Calculated properties

r2SCAN run on Y5Pd4In (P4/mmm) (remark: metallic, and in good metals electrons carry most of the heat) finished: bulk modulus divided by modulus of rigidity = 2.71, longitudinal acoustic velocity = 4.23 km/s, transverse acoustic velocity = 2.11 km/s, mean sound speed = 2.36 km/s, Debye temperature = 250 K, κ_ph,min = 0.59 W/m·K
r2SCAN run on Ca₁₂MgZn₆ (Im3̄, No. 204) (remark: metallic, and in good metals electrons carry most of the heat) finished: bulk modulus divided by modulus of rigidity = 2.28, longitudinal acoustic velocity = 4.01 km/s, transverse acoustic velocity = 2.11 km/s, mean sound speed = 2.36 km/s, Debye temperature = 222 K, κ_ph,min = 0.46 W/m·K
r2SCAN run on GeO₂ (germania) (Pna2₁, No. 33) finished: bulk modulus divided by modulus of rigidity = 0.98, longitudinal acoustic velocity = 3.64 km/s, transverse acoustic velocity = 2.39 km/s, mean sound speed = 2.62 km/s, Debye temperature = 313 K, κ_ph,min = 0.76 W/m·K; vs measured: GeO2 (rutile, P42/mnm): longitudinal speed of sound = 8.56 km/s (298 K), transverse speed of sound = 4.902 km/s (293 K, Hill average of single-crystal elastic constants, ultrasonic pulse); GeO2 (tetragonal, P42/mnm): Debye temperature = 870 K
r2SCAN run on Rh₅Al₂Si (Pbam, No. 55) (remark: metallic, and in good metals electrons carry most of the heat) finished: bulk modulus divided by modulus of rigidity = 2.09, longitudinal acoustic velocity = 6.39 km/s, transverse acoustic velocity = 3.45 km/s, mean sound speed = 3.85 km/s, Debye temperature = 485 K, κ_ph,min = 1.3 W/m·K
r2SCAN run on Ta₂MnAl₃ (R3̄m, No. 166) (remark: metallic, and in good metals electrons carry most of the heat) finished: bulk modulus divided by modulus of rigidity = 1.29, longitudinal acoustic velocity = 6.02 km/s, transverse acoustic velocity = 3.72 km/s, mean sound speed = 4.10 km/s, Debye temperature = 493 K, κ_ph,min = 1.2 W/m·K
r²SCAN+rVV10 run on ZrNiBi (Cmcm, No. 63) (remark: metallic, and in good metals electrons carry most of the heat) finished: bulk modulus divided by modulus of rigidity = 2.87, longitudinal acoustic velocity = 2.99 km/s, transverse acoustic velocity = 1.46 km/s, mean sound speed = 1.64 km/s, Debye temperature = 175 K, κ_ph,min = 0.42 W/m·K
r²SCAN+rVV10 run on In2TaNb2S6 (R32) (remark: metallic, and in good metals electrons carry most of the heat) finished: bulk modulus divided by modulus of rigidity = 1.26, longitudinal acoustic velocity = 3.76 km/s, transverse acoustic velocity = 2.33 km/s, mean sound speed = 2.57 km/s, Debye temperature = 275 K, κ_ph,min = 0.60 W/m·K
r2SCAN run on Ca₂IrPtZn (Imm2, No. 44) (remark: metallic, and in good metals electrons carry most of the heat) finished: bulk modulus divided by modulus of rigidity = 2.33, longitudinal acoustic velocity = 4.10 km/s, transverse acoustic velocity = 2.14 km/s, mean sound speed = 2.39 km/s, Debye temperature = 261 K, κ_ph,min = 0.62 W/m·K
r2SCAN run on La₂Ni₄Si₃P (P4mm, No. 99) (remark: metallic, and in good metals electrons carry most of the heat) finished: bulk modulus divided by modulus of rigidity = 1.76, longitudinal acoustic velocity = 5.80 km/s, transverse acoustic velocity = 3.30 km/s, mean sound speed = 3.67 km/s, Debye temperature = 433 K, κ_ph,min = 1.1 W/m·K
r2SCAN run on V6RuIr (Amm2) (remark: metallic, and in good metals electrons carry most of the heat) finished: bulk modulus divided by modulus of rigidity = 2.32, longitudinal acoustic velocity = 6.44 km/s, transverse acoustic velocity = 3.37 km/s, mean sound speed = 3.77 km/s, Debye temperature = 474 K, κ_ph,min = 1.3 W/m·K
r2SCAN run on HfMnAl2 (Cmcm) (remark: metallic, and in good metals electrons carry most of the heat) finished: bulk modulus divided by modulus of rigidity = 1.54, longitudinal acoustic velocity = 5.51 km/s, transverse acoustic velocity = 3.25 km/s, mean sound speed = 3.60 km/s, Debye temperature = 421 K, κ_ph,min = 1.0 W/m·K
r2SCAN run on Mo3MnB4 (Pmm2) (remark: metallic, and in good metals electrons carry most of the heat) finished: bulk modulus divided by modulus of rigidity = 1.44, longitudinal acoustic velocity = 8.32 km/s, transverse acoustic velocity = 5.00 km/s, mean sound speed = 5.53 km/s, Debye temperature = 766 K, κ_ph,min = 2.2 W/m·K
r2SCAN run on Ca₂PtIrN₂ (Pmmm, No. 47) (remark: metallic, and in good metals electrons carry most of the heat) finished: bulk modulus divided by modulus of rigidity = 2.18, longitudinal acoustic velocity = 4.91 km/s, transverse acoustic velocity = 2.62 km/s, mean sound speed = 2.93 km/s, Debye temperature = 341 K, κ_ph,min = 0.86 W/m·K
r2SCAN run on β-BiB3O6 (P21/c) finished: bulk modulus divided by modulus of rigidity = 1.88, longitudinal acoustic velocity = 5.51 km/s, transverse acoustic velocity = 3.07 km/s, mean sound speed = 3.42 km/s, Debye temperature = 467 K, κ_ph,min = 1.4 W/m·K
r2SCAN run on CaBiO₃ (C2/c, No. 15) finished: bulk modulus divided by modulus of rigidity = 2.46, longitudinal acoustic velocity = 5.24 km/s, transverse acoustic velocity = 2.69 km/s, mean sound speed = 3.02 km/s, Debye temperature = 368 K, κ_ph,min = 0.99 W/m·K
r²SCAN+rVV10 run on AuGaSe₂ (P4₂/m, No. 84) finished: bulk modulus divided by modulus of rigidity = 1.98, longitudinal acoustic velocity = 2.08 km/s, transverse acoustic velocity = 1.14 km/s, mean sound speed = 1.27 km/s, Debye temperature = 124 K, κ_ph,min = 0.26 W/m·K
r2SCAN run on HfGaAl₆ (Cmmm, No. 65) (remark: metallic, and in good metals electrons carry most of the heat) finished: bulk modulus divided by modulus of rigidity = 1.99, longitudinal acoustic velocity = 5.56 km/s, transverse acoustic velocity = 3.05 km/s, mean sound speed = 3.40 km/s, Debye temperature = 395 K, κ_ph,min = 0.99 W/m·K
r2SCAN run on SrMnSbF (P4/nmm) finished: bulk modulus divided by modulus of rigidity = 1.73, longitudinal acoustic velocity = 4.07 km/s, transverse acoustic velocity = 2.33 km/s, mean sound speed = 2.58 km/s, Debye temperature = 274 K, κ_ph,min = 0.62 W/m·K
r2SCAN run on LaCuAgSi₂ (I4̄m2, No. 119) (remark: metallic, and in good metals electrons carry most of the heat) finished: bulk modulus divided by modulus of rigidity = 1.64, longitudinal acoustic velocity = 5.37 km/s, transverse acoustic velocity = 3.12 km/s, mean sound speed = 3.46 km/s, Debye temperature = 390 K, κ_ph,min = 0.92 W/m·K
r2SCAN run on MgRhF₆ (R3̄, No. 148) finished: bulk modulus divided by modulus of rigidity = 1.07, longitudinal acoustic velocity = 4.31 km/s, transverse acoustic velocity = 2.78 km/s, mean sound speed = 3.05 km/s, Debye temperature = 395 K, κ_ph,min = 1.0 W/m·K
r²SCAN+U run on In2TiO3 (Pnma) finished: bulk modulus divided by modulus of rigidity = 1.91, longitudinal acoustic velocity = 3.43 km/s, transverse acoustic velocity = 1.90 km/s, mean sound speed = 2.12 km/s, Debye temperature = 241 K, κ_ph,min = 0.59 W/m·K
r2SCAN run on LaNi₂RuGa₄ (R3̄m, No. 166) (remark: metallic, and in good metals electrons carry most of the heat) finished: bulk modulus divided by modulus of rigidity = 1.89, longitudinal acoustic velocity = 4.91 km/s, transverse acoustic velocity = 2.73 km/s, mean sound speed = 3.04 km/s, Debye temperature = 356 K, κ_ph,min = 0.89 W/m·K
r2SCAN run on MnCuAl₂ (P4/mmm, No. 123) (remark: metallic, and in good metals electrons carry most of the heat) finished: bulk modulus divided by modulus of rigidity = 1.76, longitudinal acoustic velocity = 6.17 km/s, mean sound speed = 3.90 km/s, Debye temperature = 490 K, κ_ph,min = 1.3 W/m·K
r2SCAN run on SrCuSF (P4/nmm, No. 129) finished: bulk modulus divided by modulus of rigidity = 2.01, longitudinal acoustic velocity = 4.97 km/s, transverse acoustic velocity = 2.72 km/s, mean sound speed = 3.03 km/s, Debye temperature = 353 K, κ_ph,min = 0.88 W/m·K